Computed values

Q: What does r2SCAN+U give for cesium nickel oxide (CsNiO<sub>2</sub>) in C2/c?
A: The ΔE<sub>hull</sub> is 14 meV/atom and the crystallographic density D<sub>x</sub> is 4.21 g/cm³.

Task: estimate the r2SCAN result for KBaSbO4 in I4mm.
Answer: V<sub>zz</sub> at the K nucleus 0.63 ×10²¹ V/m², EFG asymmetry parameter η at the K site 0.00, K quadrupolar coupling magnitude 0.918 MHz, highest nuclear quadrupole resonance frequency of potassium 0.459 MHz, V<sub>zz</sub> at the Ba nucleus -5.15 ×10²¹ V/m² and EFG asymmetry parameter η at the Ba site 0.00

Q: What does PBEsol give for Zr4VMo5Ir2 in Amm2?
A: The average volume per atom is 17.1 Å³/atom.

Task: estimate the r2SCAN result for the La-Mg-Zn compound LaMg<sub>2</sub>Zn<sub>2</sub> in I4/mmm.
Answer: calculated E<sub>g</sub> 0.00 eV

Task: estimate the r2SCAN result for Ti6ON5 in C2/m.
Answer: electrical resistivity due to phonon scattering at 300 K in the direction of highest conductivity, calculated with r²SCAN 31.54 uOhm cm, resistivity anisotropy ρ<sub>max</sub>/ρ<sub>min</sub> (r2SCAN) 1.71, phonon-limited resistivity at 77 K from the Ziman formula (r2SCAN) 2.52 uOhm cm, r2SCAN phonon-limited TCR at 300 K 0.439 % per K, r2SCAN Drude scattering time τ at 300 K 5.4 fs and intraband plasma energy at the r2SCAN level 4.92 eV

Q: What does r2SCAN + SOC give for SmPdAs in P63mc (remark: The undoped crystal's own electrons and holes change the coefficient by 10 μV/K or more up to 10²⁰ per cm³ at 300 K, up to 10²⁰ at 600 K and up to 10²¹ at 900 K, and the second set's often at heavier doping and lower temperature too. Those values, of which some even have their sign reversed, hang on the overlap, and on giving electrons and holes the same relaxation time. r2SCAN can close a real gap. In the DFT code and without spin-orbit coupling, HSE06 gives these bands no gap)?
A: The 300 K thermoelectric power (TEP) without doping is -13 uV/K, the 600 K thermoelectric power (TEP) without doping is -12 uV/K and the 900 K thermoelectric power (TEP) without doping is -7 uV/K.

Task: estimate the r2SCAN result for AlAcTeO<sub>6</sub> in P-31c.
Answer: ΔE<sub>hull</sub> 0.0 meV/atom, cohesive energy (E<sub>coh</sub>) 5.54 eV per atom, crystallographic density D<sub>x</sub> 6.50 g/cm³ and spin-orbit-corrected formation energy per atom -2.593 eV per atom

Q: What does r2SCAN give for MgNi4Au in F-43m?
A: The average volume per atom is 12.7 Å³/atom.